compound  space group  functional  result
hexagonal calcium nickel germanide CaNi₃Ge₂  P6/mmm  r2SCAN  energy above hull 41 meV/atom; cohesive energy 4.40 eV/atom; states at Fermi level 0.71 per eV per atom; unenhanced Sommerfeld coefficient 10.08 mJ/(mol K²); density 6.73 g/cm³
hexagonal intermetallic ScAgAl  P6₃/mmc  r2SCAN  energy above hull 38 meV/atom; cohesive energy 3.87 eV/atom; states at Fermi level 0.61 per eV per atom; unenhanced Sommerfeld coefficient 4.32 mJ/(mol K²); density 5.32 g/cm³
orthorhombic intermetallic MgCuGa  Pnma  r2SCAN  energy above hull 38 meV/atom; cohesive energy 3.00 eV/atom; states at Fermi level 0.29 per eV per atom; unenhanced Sommerfeld coefficient 2.04 mJ/(mol K²); density 5.51 g/cm³
LaHfSbO6  P312  r2SCAN  vibrational entropy (50 K) 17.1 J/(mol K); vibrational entropy (100 K) 54.0 J/(mol K); vibrational entropy (200 K) 126.9 J/(mol K); vibrational entropy (298 K) 189.0 J/(mol K); vibrational entropy (600 K) 324.0 J/(mol K); vibrational entropy (1000 K) 433.8 J/(mol K)